Calculated properties

Q: What does GGA-PBEsol give for TiHf3C2N2 (space group Pmm2)?
A: The lowest zone-center optical phonon frequency (negative if imaginary) is 130.5 cm-1, the e-ph coupling constant is 0.353 and the conduction-electron mean free path at 300 K is 9.971 nm.

Q: What does GGA-PBEsol give for AlLaSe2 (space group P21) (using the LaGaSe2 cell parameters)?
A: The lowest zone-center optical phonon frequency (negative if imaginary) is 62.24 cm-1.

Task: estimate the GGA-PBEsol result for GaPt2LaGe (space group I4mm).
Answer: lowest zone-center optical phonon frequency (negative if imaginary) 28.25 cm-1

Q: What does SevenNet-l3i5+D3(BJ) (machine-learned potential) give for Al2GaScN4 (space group Cm)?
A: The lowest zone-center optical phonon frequency (negative if imaginary) is 165.5 cm-1.

Task: estimate the HSE03 result for tetragonal YC2 (space group I4/mmm).
Answer: lowest zone-center optical phonon frequency (negative if imaginary) 331.0 cm-1

Task: estimate the GGA-PBEsol result for KNO3 (space group R32).
Answer: lowest zone-center optical phonon frequency (negative if imaginary) -50.13 cm-1

Task: estimate the GGA-PBEsol result for Al3As2Sb (space group P63mc).
Answer: lowest zone-center optical phonon frequency (negative if imaginary) 34.64 cm-1

Q: What does GGA-PBEsol give for AuV (space group P4/nmm) (using the TiAu cell parameters)?
A: The lowest zone-center optical phonon frequency (negative if imaginary) is 80.60 cm-1.

Task: estimate the rVV10 result for BiNO2F6 (space group Cmmm) (under 6 GPa pressure) (remark: doubtful: it relaxed to a cell whose proportions differ from the given one's by over 8%).
Answer: lowest zone-center optical phonon frequency (negative if imaginary) -69.15 cm-1

Q: What does HSE give for PdRb2OSe (space group Imm2)?
A: The lowest zone-center optical phonon frequency (negative if imaginary) is 46.40 cm-1.

Task: estimate the Stillinger-Weber (force field) result for Hg5Cd3S6Se2 (space group P3m1).
Answer: lowest zone-center optical phonon frequency (negative if imaginary) 22.19 cm-1

Task: estimate the r²SCAN result for ZnBe3Se4 (space group P-43m) (under 5 GPa pressure).
Answer: lowest zone-center optical phonon frequency (negative if imaginary) 104.8 cm-1

Task: estimate the GGA-PBEsol result for PbLi2SSe2 (space group Cmc21).
Answer: lowest zone-center optical phonon frequency (negative if imaginary) 33.68 cm-1

Task: estimate the GGA-PBEsol result for Mn2B (space group I4/mcm) (under 8 GPa pressure).
Answer: lowest zone-center optical phonon frequency (negative if imaginary) 253.4 cm-1

Q: What does GGA-PBEsol give for ordered ZnS0.25Te0.75 (space group R3m)?
A: The lowest zone-center optical phonon frequency (negative if imaginary) is 34.58 cm-1.

Task: estimate the rVV10 result for HfTe2 (space group P63mc).
Answer: lowest zone-center optical phonon frequency (negative if imaginary) 16.52 cm-1

Q: What does r²SCAN+D4 give for Ba4As2HBr (space group R-3m) ((0001)-plane biaxial strain: +3%, cell clamped out of plane)?
A: The lowest zone-center optical phonon frequency (negative if imaginary) is 29.39 cm-1, the orientationally averaged electronic relative permittivity ε_r,∞ is 5.610 and the directionally averaged long-wavelength refractive index is 2.369.

Task: estimate the GGA-PBEsol result for SnGe3S8 (space group P-4).
Answer: lowest zone-center optical phonon frequency (negative if imaginary) 55.89 cm-1, orientationally averaged electronic relative permittivity ε_r,∞ 6.096, Tr(κ_L)/3 at 300 K 2.342 W/mK, lattice thermal conductivity κ_⊥ (normal to c) at 300 K 2.183 W/mK, lattice thermal conductivity κ_L along c at 300 K 2.659 W/mK and κ_l,avg (300 K, no isotope scattering) 2.370 W/mK

Q: What does r²SCAN+D3(BJ) give for Ge2SnS2Se4 (space group P3m1)?
A: The lowest zone-center optical phonon frequency (negative if imaginary) is 19.69 cm-1.

Task: estimate the PET-MAD-S 1.6+D3(BJ) (machine-learned potential) result for Zn2HgMgS4 (space group R3m) ((0001)-plane biaxial strain: +2.4%, cell clamped out of plane).
Answer: lowest zone-center optical phonon frequency (negative if imaginary) 30.44 cm-1

Task: estimate the HSE result for AlB2-type HfB2 (space group P6/mmm) (+1.5% uniaxial strain along [11-20]).
Answer: lowest zone-center optical phonon frequency (negative if imaginary) 444.8 cm-1

Task: estimate the HSE result for HfLaAs2 (space group R-3m).
Answer: lowest zone-center optical phonon frequency (negative if imaginary) 100.0 cm-1

Task: estimate the r²SCAN result for PbMnAg2S4 (space group I-42m).
Answer: lowest zone-center optical phonon frequency (negative if imaginary) 37.24 cm-1

Q: What does r²SCAN give for CuKCl2 (space group I-42d) (under biaxial strain of +0.75% in the (001) plane)?
A: The lowest zone-center optical phonon frequency (negative if imaginary) is 47.05 cm-1, the orientationally averaged electronic relative permittivity ε_r,∞ is 3.134 and the directionally averaged long-wavelength refractive index is 1.770.

Task: estimate the MACE-MPA-0 (machine-learned potential) result for Ba2SiGe (space group Amm2).
Answer: lowest zone-center optical phonon frequency (negative if imaginary) 65.57 cm-1

Task: estimate the PET-MAD-S 1.6 (machine-learned potential) result for In2Pt3Sr (space group P6/mmm).
Answer: lowest zone-center optical phonon frequency (negative if imaginary) -34.39 cm-1

Task: estimate the PET-OMat-S (machine-learned potential) result for FeCrTa2 (space group Fm-3m) ((001)-plane biaxial strain: +3%, cell clamped out of plane).
Answer: lowest zone-center optical phonon frequency (negative if imaginary) 139.0 cm-1

Q: What does GGA-PBEsol give for Co2TbB2 (space group I4/mmm) (remark: not the ground state)?
A: The lowest zone-center optical phonon frequency (negative if imaginary) is 150.2 cm-1.

Task: estimate the PET-OMat-S (machine-learned potential) result for Pd2NiTi (space group P4/mmm).
Answer: lowest zone-center optical phonon frequency (negative if imaginary) 122.0 cm-1

Task: estimate the GGA-PBEsol result for AlGa2P2As (space group Imm2) (under biaxial strain of +3% in the (010) plane).
Answer: lowest zone-center optical phonon frequency (negative if imaginary) 95.91 cm-1

Q: What does SG4 give for KRb2TeH (space group P4/mmm) (uniaxial strain ∥ [100]: +1%)?
A: The lowest zone-center optical phonon frequency (negative if imaginary) is 38.72 cm-1, the orientationally averaged electronic relative permittivity ε_r,∞ is 4.040 and the directionally averaged long-wavelength refractive index is 2.010.

Q: What does GGA-PBEsol give for WTaO4 (space group P-421m)?
A: The lowest zone-center optical phonon frequency (negative if imaginary) is 108.9 cm-1, the phonon-limited in-plane resistivity ρ_ab at 300 K is 64.90 μΩ cm, the phonon-limited electrical resistivity ρ_c at 300 K is 155.1 μΩ cm, the e-ph coupling constant is 0.946 and the conduction-electron mean free path at 300 K is 3.092 nm.